DFT results

r2SCAN with the coupling to phonons predicts that CaPd3Si2 (space group C2/m) has a γ (r2SCAN) of 7.27 mJ/(mol K²). r2SCAN+U gives tetragonal CrNa6Cl8 (space group I4/mmm, No. 139) an electron DOS effective mass of 4.5 m₀, a 300 K effective density of conduction-band states NC of 2.4e+20 cm^-3, an energy separation to the next conduction band of the same spin of 2.54 eV, a ΔE from CBM to opposite-spin CBM of 2.01 eV, a hole effective mass of 9.3 m₀ and a density of states effective mass of holes of 4.5 m₀. r2SCAN+rVV10 gives Sr3Te2Se (space group Immm) an average Sr vibrational frequency ωav of 109 cm-1, an average Te vibrational frequency ωav of 94 cm-1 and an average Se vibrational frequency ωav of 110 cm-1. DFT (r2SCAN) predicts that Ca3Cu2Zn2P4 (space group P-3m1) (at 600 K) has a size of cubic forces relative to harmonic forces in per cent for classical thermal motion of 29, a Γ_4ph as a percentage of Γ_total for heat-carrying phonons of 12 and a coherence contribution to lattice thermal conductivity in percent of 8. DFT (r2SCAN) gives Np(P2S6)2 (space group I41/a) a stiffness matrix element C11 of 22.5 GPa, a stiffness matrix element C12 of 15.4 GPa, a stiffness matrix element C13 of 16.2 GPa, a stiffness matrix element C33 of 90.8 GPa, a stiffness matrix element C44 of 7.0 GPa and a stiffness matrix element C66 of 2.2 GPa. r2SCAN+rVV10 with HSE06 band edges gives N_{Se} in rhombohedral Ga2MgSe2S2 (space group R-3m, No. 166) (in the growth regime where the defect forms most readily) a formation energy E_f of the defect with charge +1 for a Fermi level at the top of the valence band of 2.13 eV, a formation energy E_f of the defect with charge 0 for a Fermi level at the top of the valence band of 2.56 eV and a formation energy E_f of the defect with charge -1 for a Fermi level at the top of the valence band of 3.18 eV. DFT (r2SCAN) predicts that orthorhombic ordered In0.5Al0.5N (space group Pna21, No. 33) (remark: signs depend on the cell's orientation) has a piezoelectric charge coefficient d15 of -5.6 pC/N, a piezoelectric charge coefficient d24 of -4.9 pC/N, a piezoelectric charge coefficient d31 of -2.5 pC/N, a piezoelectric charge coefficient d32 of -2.8 pC/N and a piezoelectric charge coefficient d33 of 5.4 pC/N. OFR2 predicts that cubic PdFe4Zr (space group F-43m, No. 216) has a total magnetic moment per atom of 1.41 μB/atom.